Compound	Space group	Method	Unit cell volume [Å³]	Number of atoms in the cell
InTa3Bi5	P6/mmm, #191	CHGNet 0.3.0 (machine-learned potential)	258.9	9